First-principles data

crystal & symmetry & method & remark & result \\
\hline
TiZr$_{5}$N$_{6}$ & C2/m & PET-OMat-S (machine-learned potential) & - & unit cell volume (24 atoms) 282.6 Å³ \\
Ag2ZnGeTe4 & I-42m & r2SCAN+rVV10 & - & unit-cell volume (16 atoms) 481.0 Å³ \\
CoFeSrP$_{2}$ & I$\bar{4}$m2 & MACE-MPA-0 (machine-learned potential) & - & unit cell volume 164.4 Å³; number of atoms in the cell 10 \\
InSi$_{18}$As$_{6}$ & P1 & DFT-r2SCAN & - & unit cell volume (Z = 1) 531.5 Å³ \\
Rb$_{2}$Te & P$\bar{1}$ & r2SCAN+rVV10 & - & conventional cell volume 1105 Å³; number of formula units Z 6 \\
HfSnTe4 & I-4 & DFT-PBE & - & cell volume V 491.0 Å³; number of formula units Z 2 \\
BaPdAlSi2 & I4mm & DFT-PBEsol & - & unit cell volume 201.3 Å³; number of atoms in the cell 10 \\
Nb2GaC MAX phase & P63/mmc & PET-MAD-S 1.6 (machine-learned potential) & - & unit-cell volume 115.8 Å³; number of atoms in the cell 8 \\
NiMnLa$_{2}$O$_{6}$ & Fm$\bar{3}$m & DFT-PBE & - & conventional cell volume (40 atoms) 464.4 Å³; volume per atom 11.61 Å³ \\
Sn$_{5}$Si$_{3}$C$_{2}$ & R3m & PET-MAD-S 1.6 (machine-learned potential) & - & unit-cell volume (hexagonal axes) 613.7 Å³; number of formula units Z 3 \\
Pd$_{2}$Pt$_{5}$Gd$_{3}$As$_{4}$ & C2/m & PBE+U & - & volume of the unit cell 524.4 Å³; number of formula units Z 2 \\
BiRh$_{2}$Zr$_{2}$Sb & Pm & DFT-r2SCAN & - & cell volume V (24 atoms) 512.4 Å³ \\
K$_{2}$CN$_{2}$ & Cmc2$_{1}$ & DFT-r2SCAN & - & volume of the conventional unit cell (Z = 4) 388.0 Å³; volume per atom 19.40 Å³ \\
Fe & I4/mmm & PBE+rVV10L & - & conventional cell volume 21.29 Å³; number of atoms in the cell 2 \\
Ti2Ta2Mo & P-1 & DFT-PBEsol & - & unit cell volume (Z = 1) 83.02 Å³ \\
TbH$_{3}$ & P2$_{1}$3 & DFT-r2SCAN & - & unit cell volume 142.1 Å³; number of formula units Z 4 \\
zinc-blende CdS & - & r2SCAN-L & - & unit cell volume 204.7 Å³; number of atoms in the cell 8; volume per atom 25.59 Å³ \\
AlNi$_{4}$W & F$\bar{4}$3m & DFT-PBEsol & - & volume of the conventional unit cell 281.8 Å³; number of atoms in the cell 24 \\
C$_{10}$H$_{5}$Ag$_{2}$N$_{3}$O$_{4}$ & Cc & r2SCAN+rVV10 & - & volume of the conventional unit cell 1022 Å³; number of atoms in the cell 96 \\
Cu$_{2}$Ge$_{3}$O$_{8}$ & C2/m & r2SCAN+U & - & unit cell volume (26 atoms) 267.8 Å³ \\
N & Immm & rev-vdW-DF2 & doubtful: two programs disagree under rev-vdW-DF2 & volume of the conventional unit cell (4 atoms) 87.30 Å³ \\
cubic SrTiO3 & Pm-3m & AM05 & - & cell volume V (5 atoms) 59.34 Å³; volume per atom 11.87 Å³ \\
Rh2VO6 & P321 & DFT-r2SCAN & - & unit-cell volume (27 atoms) 270.3 Å³ \\
AgTiHf & P4/nmm & DFT-r2SCAN & - & cell volume (Z = 2) 112.0 Å³ \\